Calculated properties

Sr2Pd3AgGe4 (space group P-4m2)
functional: DFT-r2SCAN
energy width ΔE of the hyperbolic window: 0.00 eV
mean imaginary part of the interband dielectric function from 800 to 2500 nm: 36

PdAu2Sb6 (space group P-31m)
functional: r2SCAN+rVV10
energy width ΔE of the hyperbolic window: 0.00 eV
mean imaginary part of the interband dielectric function from 800 to 2500 nm: 59

La2AuO2 (space group I4/mmm)
functional: DFT-r2SCAN
energy width ΔE of the hyperbolic window: 1.31 eV
mean imaginary part of the interband dielectric function from 800 to 2500 nm: 2.4

Zr4Cu (space group I4/m)
functional: DFT-r2SCAN
energy width ΔE of the hyperbolic window: 0.00 eV
mean imaginary part of the interband dielectric function from 800 to 2500 nm: 49

Ni5In3Ge2 (space group Cmcm)
functional: DFT-r2SCAN
energy width ΔE of the hyperbolic window: 0.00 eV
mean imaginary part of the interband dielectric function from 800 to 2500 nm: 30

CaYAg2 (space group P4/mmm)
functional: DFT-r2SCAN
energy width ΔE of the hyperbolic window: 0.00 eV
mean imaginary part of the interband dielectric function from 800 to 2500 nm: 24

AuSb3 (space group R-3m)
functional: r2SCAN+rVV10
energy width ΔE of the hyperbolic window: 0.00 eV
mean imaginary part of the interband dielectric function from 800 to 2500 nm: 66

Ba2LaRh9 (space group R-3m)
functional: DFT-r2SCAN
energy width ΔE of the hyperbolic window: 0.00 eV
mean imaginary part of the interband dielectric function from 800 to 2500 nm: 52

Y2Au3Al (space group Fmmm)
functional: DFT-r2SCAN
energy width ΔE of the hyperbolic window: 0.00 eV
mean imaginary part of the interband dielectric function from 800 to 2500 nm: 36

Y4PtGa3 (space group Pmm2)
functional: DFT-r2SCAN
energy width ΔE of the hyperbolic window: 0.00 eV
mean imaginary part of the interband dielectric function from 800 to 2500 nm: 34

CaPt2Sb2 (space group P21/m)
functional: DFT-r2SCAN
energy width ΔE of the hyperbolic window: 0.00 eV
mean imaginary part of the interband dielectric function from 800 to 2500 nm: 37

YAuZnGa2 (space group I-4m2)
functional: DFT-r2SCAN
energy width ΔE of the hyperbolic window: 0.00 eV
mean imaginary part of the interband dielectric function from 800 to 2500 nm: 21

MgAgAl (space group Amm2)
functional: DFT-r2SCAN
energy width ΔE of the hyperbolic window: 0.00 eV
mean imaginary part of the interband dielectric function from 800 to 2500 nm: 77

Mg2Rh5ZnB2 (space group P4/mbm)
functional: DFT-r2SCAN
energy width ΔE of the hyperbolic window: 0.00 eV
mean imaginary part of the interband dielectric function from 800 to 2500 nm: 28

SrY2In3 (space group P4/mmm)
functional: DFT-r2SCAN
energy width ΔE of the hyperbolic window: 0.00 eV
mean imaginary part of the interband dielectric function from 800 to 2500 nm: 34

YMgPt2 (space group P4/mmm)
functional: DFT-r2SCAN
energy width ΔE of the hyperbolic window: 0.00 eV
mean imaginary part of the interband dielectric function from 800 to 2500 nm: 27

MgZn6Ga2 (space group Immm)
functional: DFT-r2SCAN
energy width ΔE of the hyperbolic window: 0.00 eV
mean imaginary part of the interband dielectric function from 800 to 2500 nm: 94

Hf6Rh5Pd (space group Immm)
functional: DFT-r2SCAN
energy width ΔE of the hyperbolic window: 0.00 eV
mean imaginary part of the interband dielectric function from 800 to 2500 nm: 40

ScZrRhZn (space group P4mm)
functional: DFT-r2SCAN
energy width ΔE of the hyperbolic window: 0.00 eV
mean imaginary part of the interband dielectric function from 800 to 2500 nm: 30

CaNi9Si2 (space group I41/amd)
functional: DFT-r2SCAN
energy width ΔE of the hyperbolic window: 0.00 eV
mean imaginary part of the interband dielectric function from 800 to 2500 nm: 48

Y4ZrCu5 (space group P4/mmm)
functional: DFT-r2SCAN
energy width ΔE of the hyperbolic window: 0.00 eV
mean imaginary part of the interband dielectric function from 800 to 2500 nm: 35

Sr2Ag3AuIn4 (space group P-4m2)
functional: DFT-r2SCAN
energy width ΔE of the hyperbolic window: 0.00 eV
mean imaginary part of the interband dielectric function from 800 to 2500 nm: 36

CaRhZn (space group Imma)
functional: DFT-r2SCAN
energy width ΔE of the hyperbolic window: 0.00 eV
mean imaginary part of the interband dielectric function from 800 to 2500 nm: 39

Y3Rh7Si4 (space group C2/m)
functional: DFT-r2SCAN
energy width ΔE of the hyperbolic window: 0.00 eV
mean imaginary part of the interband dielectric function from 800 to 2500 nm: 42

CaAu2GaAl (space group P4/nmm)
functional: DFT-r2SCAN
energy width ΔE of the hyperbolic window: 0.00 eV
mean imaginary part of the interband dielectric function from 800 to 2500 nm: 51

NdPd2Ge2 (space group I4/mmm)
functional: DFT-r2SCAN
energy width ΔE of the hyperbolic window: 0.00 eV
mean imaginary part of the interband dielectric function from 800 to 2500 nm: 24

YSn3 (space group Amm2)
functional: DFT-r2SCAN
energy width ΔE of the hyperbolic window: 0.00 eV
mean imaginary part of the interband dielectric function from 800 to 2500 nm: 65

Pt5Zn6 (space group Immm)
functional: DFT-r2SCAN
energy width ΔE of the hyperbolic window: 0.00 eV
mean imaginary part of the interband dielectric function from 800 to 2500 nm: 36

Ti2RhCu (space group I4/mmm)
functional: DFT-r2SCAN
energy width ΔE of the hyperbolic window: 0.00 eV
mean imaginary part of the interband dielectric function from 800 to 2500 nm: 46

Ag2In8Ga3 (space group Cmmm)
functional: DFT-r2SCAN
energy width ΔE of the hyperbolic window: 0.00 eV
mean imaginary part of the interband dielectric function from 800 to 2500 nm: 89

LaTaAsO (space group P4/nmm)
functional: DFT-r2SCAN
energy width ΔE of the hyperbolic window: 0.45 eV
mean imaginary part of the interband dielectric function from 800 to 2500 nm: 1.5

Mg3ZrIn4 (space group I4/mmm)
functional: DFT-r2SCAN
energy width ΔE of the hyperbolic window: 0.00 eV
mean imaginary part of the interband dielectric function from 800 to 2500 nm: 48